DFT results

Be₂SiO₄ (beryllium silicate) (space group Pc), temperature: 300
functional: Boltzmann equation in r2SCAN
direction-averaged lattice contribution to the thermal conductivity at room temperature from Boltzmann transport theory at the r2SCAN level: 77.30 W/mK
smallest eigenvalue of the κ_L tensor at room temperature (r2SCAN-BTE): 60.34 W/mK
κ_ph anisotropy ratio (max/min, 300 K, r2SCAN-BTE): 1.59
r2SCAN BTE mode-averaged phonon linewidth normalized by frequency at room temperature: 0.33 %
wave-like tunneling fraction of the lattice thermal conductivity at room temperature from the Boltzmann transport equation with r2SCAN: 0.23 %

CaCuPt₂O₆ (space group Cmmm), temperature: 300
functional: Boltzmann equation in r2SCAN
remark: without scattering by spins
direction-averaged lattice contribution to the thermal conductivity at room temperature from Boltzmann transport theory at the r2SCAN level: 38.23 W/mK
smallest eigenvalue of the κ_L tensor at room temperature (r2SCAN-BTE): 25.65 W/mK
κ_ph anisotropy ratio (max/min, 300 K, r2SCAN-BTE): 2.22

Be₄GeTe₅ (space group P3m1), temperature: 300
functional: Boltzmann equation in r2SCAN+rVV10
direction-averaged lattice contribution to the thermal conductivity at room temperature from Boltzmann transport theory at the r2SCAN level: 12.82 W/mK
vdW-corrected r2SCAN phonon thermal conductivity κ_ph in the direction of poorest heat conduction at room temperature: 3.96 W/mK
κ_lat anisotropy (most conductive over least conductive direction) at room temperature in r2SCAN with a dispersion correction: 4.4
mean relative phonon linewidth at room temperature (dispersion-corrected r2SCAN): 0.5 %
wave-like tunneling fraction of the lattice thermal conductivity at room temperature from the Boltzmann transport equation with r2SCAN: 0.63 %

ordered Mg₀.₅Cd₀.₅S (space group P3m1), temperature: 300
functional: Boltzmann equation in r2SCAN+rVV10
direction-averaged lattice contribution to the thermal conductivity at room temperature from Boltzmann transport theory at the r2SCAN level: 8.25 W/mK
vdW-corrected r2SCAN phonon thermal conductivity κ_ph in the direction of poorest heat conduction at room temperature: 3.13 W/mK
κ_lat anisotropy (most conductive over least conductive direction) at room temperature in r2SCAN with a dispersion correction: 3.5
mean relative phonon linewidth at room temperature (dispersion-corrected r2SCAN): 1.1 %
wave-like tunneling fraction of the lattice thermal conductivity at room temperature from the Boltzmann transport equation with r2SCAN: 1.67 %

Ag2PdO3 (space group Cm), temperature: 300
functional: Boltzmann equation in r2SCAN
direction-averaged lattice contribution to the thermal conductivity at room temperature from Boltzmann transport theory at the r2SCAN level: 3.11 W/mK
smallest eigenvalue of the κ_L tensor at room temperature (r2SCAN-BTE): 2.60 W/mK
κ_ph anisotropy ratio (max/min, 300 K, r2SCAN-BTE): 1.49
r2SCAN BTE mode-averaged phonon linewidth normalized by frequency at room temperature: 2.01 %
wave-like tunneling fraction of the lattice thermal conductivity at room temperature from the Boltzmann transport equation with r2SCAN: 5.93 %

BeSiO3 (space group Ibam), temperature: 300
functional: Boltzmann equation in r2SCAN
direction-averaged lattice contribution to the thermal conductivity at room temperature from Boltzmann transport theory at the r2SCAN level: 31.41 W/mK
smallest eigenvalue of the κ_L tensor at room temperature (r2SCAN-BTE): 25.88 W/mK
κ_ph anisotropy ratio (max/min, 300 K, r2SCAN-BTE): 1.48
r2SCAN BTE mode-averaged phonon linewidth normalized by frequency at room temperature: 0.80 %
wave-like tunneling fraction of the lattice thermal conductivity at room temperature from the Boltzmann transport equation with r2SCAN: 2.00 %

MgB₂O₄ (magnesium metaborate) (space group I4̄), temperature: 300
functional: Boltzmann equation in r2SCAN
direction-averaged lattice contribution to the thermal conductivity at room temperature from Boltzmann transport theory at the r2SCAN level: 8.57 W/mK
smallest eigenvalue of the κ_L tensor at room temperature (r2SCAN-BTE): 7.06 W/mK
κ_ph anisotropy ratio (max/min, 300 K, r2SCAN-BTE): 1.32
r2SCAN BTE mode-averaged phonon linewidth normalized by frequency at room temperature: 5.04 %
wave-like tunneling fraction of the lattice thermal conductivity at room temperature from the Boltzmann transport equation with r2SCAN: 6.00 %